First-principles data

According to DFT-PBEsol, UPAs in P4/nmm has a total magnetic moment per atom of 0.4 μB/atom.